Calculated properties

Te$_2$SO$_7$ (Pmn2$_1$) | r2SCAN+rVV10 | bulk modulus 45 GPa
LaPt$_2$InSi (lanthanum platinum indium silicide) (P4/nmm) | r2SCAN | bulk modulus 129 GPa
intermetallic Ag$_2$CoSn (P6$_3$/mmc) | PBEsol | bulk modulus 121 GPa
CaP$_3$ (calcium phosphide) (P$\bar{1}$) | r2SCAN | bulk modulus 55 GPa
intermetallic LaCoSn$_2$Bi (P4/mmm) | r2SCAN+rVV10 | bulk modulus 74 GPa
LiRuO$_3$ (lithium ruthenium oxide) (R$\bar{3}$) | r2SCAN | bulk modulus 84 GPa
BaCaNi$_4$Si$_2$ (barium calcium nickel silicide) (P$\bar{6}$m2) | r2SCAN | bulk modulus 85 GPa
ScCu2 (I4/mmm) | r2SCAN | bulk modulus 112 GPa